Computed values

Q: What does r2SCAN give for ZrSi3O8 (space group Immm)?
A: The unit-cell volume is 218.4 Å³ and the number of atoms in the cell is 24.

Q: What does SevenNet-0 (machine-learned potential) give for La2Co4SbAs3 (space group Amm2)?
A: The unit-cell volume is 364.5 Å³, the number of formula units Z is 2 and the volume per atom is 18.23 Å³.

Task: estimate the r²SCAN+rVV10 result for AsBi2Sc2Sr2 (space group I4/mmm).
Answer: unit-cell volume (14 atoms) 434.4 Å³

Q: What does PBEsol give for Zr2AlSi2 (space group Immm)?
A: The unit-cell volume is 168.8 Å³ and the number of formula units Z is 2.

Q: What does r2SCAN give for HoS2 (space group P4/nmm)?
A: The unit-cell volume is 116.5 Å³, the number of atoms in the cell is 6 and the volume per atom is 19.42 Å³.

Q: What does PET-OMAD-S (machine-learned potential) give for Al8CuRh2Ti (space group Cmmm)?
A: The unit-cell volume (Z = 2) is 412.3 Å³.

Q: What does r2SCAN give for Mn2ScMoO6 (space group P1)?
A: The unit-cell volume is 113.3 Å³, the number of atoms in the cell is 10 and the volume per atom is 11.33 Å³.

Q: What does PBEsol give for PdP2 (space group C2/c)?
A: The unit-cell volume is 197.7 Å³ and the number of atoms in the cell is 12.

Q: What does MACE-MPA-0 (a learned potential that was trained on PBE), at its own relaxed structure and not DFT's give for rock-salt CNb (space group Fm-3m)?
A: The unit-cell volume (Z = 4) is 91.28 Å³ and the volume per atom is 11.41 Å³.

Q: What does r2SCAN give for Li2Ni15Sr2 (space group R-3m)?
A: The unit-cell volume (hexagonal axes) is 737.6 Å³, the number of atoms in the cell is 57 and the volume per atom is 12.94 Å³.

Task: estimate the PBEsol result for Hg5S2Te3 (space group I-4m2).
Answer: unit-cell volume 616.1 Å³ and number of formula units Z 2

Task: estimate the r2SCAN result for GaNiPd (space group Pnma).
Answer: unit-cell volume (12 atoms) 157.4 Å³ and volume per atom 13.12 Å³

Task: estimate the r2SCAN result for BiKO2 (space group C2/c).
Answer: unit-cell volume 305.7 Å³, number of atoms in the cell 16 and volume per atom 19.11 Å³

Q: What does r2SCAN give for AlFe2Si (space group Pm-3m)?
A: The unit-cell volume is 172.0 Å³ and the number of formula units Z is 4.

Task: estimate the PBEsol result for Ti5NbFe6 (space group Immm).
Answer: unit-cell volume 302.7 Å³ and number of formula units Z 2

Q: What does mBEEF give for Li2NaP2Y (space group P-3m1)?
A: The unit-cell volume is 104.1 Å³ and the number of formula units Z is 1.

Task: estimate the r2SCAN result for CS5SrZr3 (space group Pnma).
Answer: unit-cell volume (40 atoms) 833.2 Å³ and volume per atom 20.83 Å³

Q: What does PBEsol give for BiFeO6Pb2 (space group C2/m) (remark: not the ground state)?
A: The unit-cell volume (Z = 2) is 268.8 Å³.

Task: estimate the r²SCAN+rVV10 result for Rb2Co3Ni6In6Sn5 (space group R3m).
Answer: unit-cell volume (hexagonal axes) 1346 Å³, number of atoms in the cell 66 and volume per atom 20.40 Å³

Task: estimate the PET-MAD-S 1.6 (machine-learned potential) result for CdHgZn2Se4 (space group Pmm2).
Answer: unit-cell volume 206.6 Å³ and number of formula units Z 1

Task: estimate the PBEsol result for GeSc4Se8Sn (space group R3m).
Answer: unit-cell volume (hexagonal axes, 42 atoms) 1085 Å³

Q: What does r²SCAN+SOC give for ZrVW2N2 (space group Amm2)?
A: The unit-cell volume is 152.9 Å³ and the number of formula units Z is 2.

Task: estimate the r2SCAN result for N6Sc5Y (space group C2/m).
Answer: unit-cell volume (24 atoms) 288.2 Å³

Q: What does r2SCAN give for Ag2InTe3 (space group Imm2)?
A: The unit-cell volume (Z = 2) is 395.4 Å³.